MACE-MPA-0 (machine-learned potential) predicts that Pb3HgTe4 [R3m] has a cell volume V (hexagonal axes) of 1076 Å³ and a number of atoms in the cell of 24.
PBE+U predicts that NaSrV2O6 [#123] has a cell volume V (10 atoms) of 113.0 Å³ and a volume per atom of 11.30 Å³.
r2SCAN predicts that Sr2AgIrO6 [#2] has a conventional cell volume of 274.6 Å³ and a number of atoms in the cell of 20.
MACE-MPA-0 (machine-learned potential) gives LuRuB4 [#55] a volume of the unit cell (Z = 4) of 236.9 Å³.
HSE06 predicts that Sc2Se3 [Fddd] has a unit cell volume of 1938 Å³ and a number of formula units Z of 16.
PET-OMat-S (machine-learned potential) gives SrCaSi4 [P-3m1] a unit cell volume of 134.9 Å³ and a number of formula units Z of 1.
r2SCAN+SOC predicts that K2Li4AsSb [#25] has a conventional cell volume of 203.6 Å³ and a number of formula units Z of 1.
r2SCAN gives Sn2Sb2Te4Se [#8] a cell volume V (Z = 2) of 594.3 Å³.
PBE gives Ba2BiNbO6 [#123] a unit cell volume (10 atoms) of 162.6 Å³.
r2SCAN+rVV10 gives ReI3 [#11] a unit cell volume (Z = 6) of 879.4 Å³.
MACE-MPA-0 (machine-learned potential) predicts that In2GaP3 [#8] has a unit cell volume (12 atoms) of 296.8 Å³ and a volume per atom of 24.73 Å³.
LDA gives Ti6AlInN2 [Fm-3m] a conventional cell volume of 545.3 Å³ and a number of formula units Z of 4.
r2SCAN gives Ta3Ti2W3 [Immm] a unit cell volume of 269.5 Å³, a number of atoms in the cell of 16 and a volume per atom of 16.85 Å³.
r2SCAN gives Hf2ZrTaSi2 [#42] a unit cell volume of 431.5 Å³ and a number of formula units Z of 4.
r2SCAN predicts that HfNiSi [F-43m] has a volume of the conventional unit cell (12 atoms) of 190.9 Å³.
r2SCAN predicts that La4Co5Ir [C2/m] has a unit cell volume of 401.8 Å³, a number of atoms in the cell of 20 and a volume per atom of 20.09 Å³.